FeCo3Ni2 [C2/m] was studied in hybrid DFT (HSE06) (remark: another spin order may be lower), where its net moment per formula unit equals 10.32 μB.
Cs2AuBrCl6 [C2/m] was studied in r²SCAN+rVV10, where its total magnetic moment per formula unit equals 0.00 μB.